Computed values

compound	space group	theory	result
BaNaAl8	Cmmm	GGA-PBE	cell volume V 452.9 Å³; number of atoms in the cell 20
Ga3AlN4	R-3m	GGA-PBEsol	cell volume V (hexagonal axes, 24 atoms) 219.4 Å³
MnP-type PdSi	Pnma	r²SCAN	cell volume V 118.1 Å³; number of atoms in the cell 8
CaZn<sub>2</sub>Al<sub>2</sub>	#139	r²SCAN	cell volume V (10 atoms) 189.9 Å³
BiSbSTe<sub>2</sub>	#160	MACE-MPA-0+D3(BJ) (machine-learned potential)	cell volume V (hexagonal axes, 15 atoms) 444.6 Å³
gold (Au)	#225	GGA-PBEsol	cell volume V (4 atoms) 67.99 Å³
cubic YSn<sub>3</sub>	-	revPBE	cell volume V (Z = 1) 108.9 Å³
Hf2InTe4	P2/m	HISS	cell volume V (7 atoms) 237.6 Å³